Simulation summary

FeCo$_{3}$Ga$_{2}$ in No. 65 by PBEsol -> unit-cell volume (Z = 2) 137.5 Å³, volume per atom 11.46 Å³